Within PET-MAD-S 1.6 (machine-learned potential), Ta5W2 in R-3m is found to have a unit cell volume (hexagonal axes) of 364.7 Å³, a number of formula units Z of 3 and a volume per atom of 17.37 Å³.

CdF₆Sn in P312, No. 149 was studied in r²SCAN, where its unit cell volume (8 atoms) equals 117.0 Å³.

BeMgSb₄Sn₂ in I4̄2m, No. 121 was studied in GGA-PBEsol, where its unit cell volume equals 492.6 Å³, its number of atoms in the cell equals 16 and its volume per atom equals 30.79 Å³.

Within r²SCAN, AgInO in P4₂22, No. 93 is found to have a unit cell volume (12 atoms) of 244.5 Å³.